Simulation summary

formula; space group; system; method; remark; result
orthorhombic MgO6Ta2; Pbcn; Ta self-interstitial (Ta_i); DD-RSH-CAM; -; "transition level above valence band (+3/+2) 5.25 eV; transition level below conduction band (+3/+2) 1.88 eV"
triclinic IrO9P3; P-1; missing O atom (v_O), site 2i at 0.33 0.88 0.07; HSE; further charges may be stable; "transition level above valence band (0/-1) 3.17 eV; transition level below conduction band (0/-1) 1.06 eV"
stephanite (Ag5S4Sb); -; Sn-on-Sb substitution (Sn_Sb); r²SCAN with HSE06 band edges; further charges may be stable; "transition level above valence band (+1/-1) 0.10 eV; transition level below conduction band (+1/-1) 1.46 eV"
rhombohedral Ag2O11Ta4; R-3c; N-on-O substitution (N_O), site 36f at 0.03 0.28 0.53; r²SCAN with HSE06 band edges; -; "transition level above valence band (0/-1) 1.48 eV; transition level below conduction band (0/-1) 2.65 eV"
WMoSe2S2; P-6m2; S vacancy; HSE; further charges may be stable; "transition level above valence band (0/-1) 1.04 eV; transition level below conduction band (0/-1) 0.22 eV"
orthorhombic Bi3GaS6; Cmc21; F-on-S substitution (F_S), site 8b at 0.16 0.03 0.29; r²SCAN+rVV10 with HSE06 band edges; -; "transition level above valence band (+1/-1) 1.67 eV; transition level below conduction band (+1/-1) 0.47 eV"
zinc-blende SiGe; F-43m; As on Si's site next to a vacancy of Si, an ordered alloy; r²SCAN; "As_Si–v_Si(+1) can rearrange into a lower defect; As_Si–v_Si(0) can rearrange into a lower defect"; transition level above valence band (+1/0) 0.00 eV
orthorhombic MgO6PdPt2; Cmmm; Pd on the Pt site (Pd_Pt); r²SCAN with HSE06 band edges; further charges may be stable; "transition level above valence band (0/-1) 1.48 eV; transition level below conduction band (0/-1) 0.69 eV"